Simulation summary

DFT (r2SCAN) gives cubic tantalum iridium boride (TaIr3B) (Pm-3m) a volume of the conventional unit cell of 69.30 Å³ and a number of formula units Z of 1.
r2SCAN+D3(BJ)-ATM+SOC gives BaAu2Ga2 (I4/mmm) a volume of the conventional unit cell (10 atoms) of 226.7 Å³.
PET-OMat-S (machine-learned potential) predicts that trigonal Co7Pd3 intermetallic (P3m1) has a volume of the conventional unit cell (10 atoms) of 123.9 Å³.
PET-OMat-S (machine-learned potential) predicts that orthorhombic chromium nickel molybdenum boride (CrNi3Mo4B4) (Aem2) has a volume of the conventional unit cell (Z = 4) of 511.4 Å³.
rMS-RPBEl predicts that ScAgSn2 (P4/mmm) has a volume of the conventional unit cell of 86.32 Å³, a number of formula units Z of 1 and a volume per atom of 21.58 Å³.
SG4 gives orthorhombic yttrium tin germanide (Y3SnGe3) (Cmcm) a volume of the conventional unit cell of 626.2 Å³ and a number of formula units Z of 4.
PET-MAD-S 1.6 (machine-learned potential) gives Y3InC (Pm-3m) a volume of the conventional unit cell of 118.8 Å³ and a number of atoms in the cell of 5.
DFT (r2SCAN) gives tetragonal GaAuCuBO4 (I-4) a volume of the conventional unit cell (16 atoms) of 169.4 Å³.